Simulation summary

Task: estimate the r2SCAN+U result for Ba2FeSnO6 in P4/mmm, #123.
Answer: unit cell volume (10 atoms) 133.0 Å³ and volume per atom 13.30 Å³

Q: What does PBEsol give for Ga2AlAs2Sb in P3m1?
A: The unit cell volume (6 atoms) is 149.0 Å³ and the volume per atom is 24.83 Å³.

Task: estimate the r2SCAN result for Ti8V4PdAu3 in Cm, #8.
Answer: unit cell volume 495.4 Å³ and number of formula units Z 2

Task: estimate the LDA result for 1T-molybdenum diselenide.
Answer: unit cell volume (3 atoms) 58.84 Å³